Computed values

Y2TeS2 [Immm, No. 71] was studied in AMSET without the carriers' screening of phonons (r²SCAN's bands fitted to HSE06's, with spin-orbit coupling), where its relative contribution of polar optical phonons to hole scattering in the pure crystal at 600 K equals 96 %, its best-to-worst-axis S²σ ratio at 600 K from AMSET, at the hole concentration that maximises the best-axis S²σ equals 13.5, its maximum p-type power factor along the best axis at 600 K from AMSET equals 10.0 μW/(cm K²), its hole conductivity σp from AMSET (10¹⁹ holes/cm³, 600 K) equals 13 S/cm and its AMSET-calculated mobility at 600 K for a hole concentration of 10¹⁹ cm⁻³ equals 8 cm²/(V s).

Within r²SCAN+rVV10, hexagonal Ti(0001) with an orthorhombic ZrPtGe(001) overlayer is found to have an ideal work of separation (W_sep) of 4.44 J/m^2, a minimum interfacial distance of 2.47 Å and a work function difference (ZrPtGe minus Ti) of -0.19 eV.

Ba2BiAs2 [Cmmm, No. 65] was studied in r²SCAN+rVV10, where its optical absorption per unit volume of a small spherical particle in water between 400 and 700 nm equals 11 μm²/μm³ and its optical absorption per unit volume of a small spherical particle in water between 700 and 1350 nm equals 8.3 μm²/μm³.

Within r2SCAN, Ag2ScInS4 [I-4, No. 82] is found to have an elastic stiffness C16 of -0.2 GPa.